First-principles data

## Ag1 Na2 Sb1 (space group Cmcm)
r2SCAN+rVV10 results
C44: 27.9 GPa
C55: 12.7 GPa
C66: 8.7 GPa

## Ga3 Mg2 Pt4 (space group Cmce)
DFT (r2SCAN) results
density of states at the Fermi level with spin-orbit coupling: 0.31 per eV per atom

## Ca3 Ni8 Pd1 (space group R3̄m)
DFT (r2SCAN) results
ρ × λ (worst axis): 26.3 ×10⁻¹⁶ Ω m²
spin polarization of the current: 21 %

## CaLa3Au2 (space group Pmc21)
DFT (r2SCAN) results
ε2^inter(0.5 eV): 58
ε2^inter(0.75 eV): 42
ε2^inter(1 eV): 31
ε2^inter(1.25 eV): 28
ε2^inter(1.5 eV): 28
ε2^inter(2 eV): 16

## AgH3F6 (space group P-1)
r2SCAN+rVV10 shifted to the HSE06 gap results
refractive index at 11° from [001] at a wavelength of 589 nm: 1.63
refractive index at 589 nm in a direction 39° from the a axis: 1.94
index of refraction at 589 nm along a principal axis tilted 29° from b: 2.28

## Tl(0001) on top of lithium niobate-structured LiNbO₃(112̄0)
r2SCAN+rVV10 results
remark: this method failed a lab check: a work of adhesion's change between two substrates
reversible work per unit area to separate the interface into two free surfaces: 0.400 J/m²
metal–substrate work of adhesion Wa (not exceeding 2σ_metal): 0.399 J/m²
contact angle θ: 98.6 °

## 6H-silicon carbide (space group P6₃mc), holes
r2SCAN + spin-orbit coupling results
peak thermoelectric power factor per relaxation time at 300 K: 12 ×10¹⁰ W/(m K² s)

## Li1 Sn1 (space group P2/m)
DFT (r2SCAN) results
ε2^inter(0.5 eV): 80
ε2^inter(0.75 eV): 70
ε2^inter(1 eV): 37
ε2^inter(1.25 eV): 24
ε2^inter(1.5 eV): 17
ε2^inter(2 eV): 18

## Co1 Rh1 Sc2 (space group P4/mmm)
DFT (r2SCAN) results
real part ε1 of the complex permittivity for 633 nm light: 2.2
imaginary part of the dielectric function at 633 nm: 12

## Ca1 Se5 Sn4 (space group R3̄m), under +2.4% shear between [0001] and [112̄0]
hybrid DFT (HSE06) results
theoretical band-gap energy: 0.2 eV

## Ag1 Pt1 Sc1(001) surface (space group P4/nmm), 8.7 Å thick layer
TM results
electronic density of states near the Fermi level (within about 0.2 eV): 0.622 states/eV per atom

## Cr4 Cu1 Fe1 S4 Se4 (space group F4̄3m)
DFT (r2SCAN) results
vibrational free energy at 50 K: 39 meV atom⁻¹
vibrational free energy at 100 K: 36 meV atom⁻¹
vibrational free energy at 200 K: 21 meV atom⁻¹
vibrational free energy at 298 K: -4 meV atom⁻¹
vibrational free energy at 600 K: -122 meV atom⁻¹
vibrational free energy at 1000 K: -337 meV atom⁻¹

## Ba2 Ga1 Pd1 Rh1(100) surface (space group P4/nmm), 8.9 Å thick layer
vdW-DF2 results
electronic density of states near the Fermi level (within about 0.2 eV): 0.602 states/eV per atom

## Cu4 Ga1 La2 Si3 (space group P4̄m2)
DFT (r2SCAN) results
reflectivity at 450 nm: 48 %
reflectivity at 550 nm: 49 %
reflectivity at 633 nm: 49 %
reflectivity at 650 nm: 49 %

## KW2O5(AsO4) (space group P212121)
DFT (r2SCAN) results
hole eff. mass (a direction): 1.7 m_e
hole effective mass along c: 17 m_e
mh* (∥ b): 46 m_e

## Pt1 V3 Zr2 (space group P6₃/mmc)
DFT (LDA) results
electronic density of states near the Fermi level (within about 0.4 eV): 1.056 states/eV per atom

## Au1 Ir1 Sr4 (space group P4/mmm)
DFT (r2SCAN) results
DOS at the Fermi level: 0.14 per eV per atom

## Ba9 Ca3 Fe8 La4 O30 (space group P1)
DFT (r2SCAN) results
mean-field transition temperature TMF: 349 K
paramagnetic Curie–Weiss temperature: -335 K

## As1 Au1 V6 (space group Pm3̄)
DFT (r2SCAN) results
optical absorption per unit volume of a small spherical particle in water between 400 and 700 nm: 10 μm²/μm³
optical absorption per unit volume of a small spherical particle in water between 700 and 1350 nm: 3.1 μm²/μm³

## Be1 Te1 Zr1 (space group P3̄m1)
DFT (r2SCAN) results
volume per atom: 21 Å³ per atom

## Ir1 Li1 Te2 (space group P3̄m1), under +4.5% shear between [112̄0] and [11̄00]
B1WC results
total energy per atom referenced to zero strain: 7.661 meV atom⁻¹
shear stress: 2.575 GPa

## descloizite (lead zinc vanadate hydroxide)
DFT (r2SCAN) results
remark: has imaginary modes; without LO-TO splitting
highest phonon wavenumber at q = 0 (without LO–TO splitting): 3405 cm^-1

## Si1 Zn1 Zr4 (space group P4/mcc)
DFT (r2SCAN) results
magnetic moment per atom: 0.0 μB per atom

## MgAl(HPO₄)(PO₄)·2H₂O (space group P2₁)
DFT (r2SCAN) results
constant-volume specific heat capacity at 298 K: 0.946 J/g·K